Simulation summary

The (001) surface of PdTlPb (Fmmm) was studied in r²SCAN, where its electron work function equals 3.83 eV.

Within r²SCAN+rVV10, a (001)-oriented PSeZr surface (No. 129) is found to have an electron work function of 4.49 eV.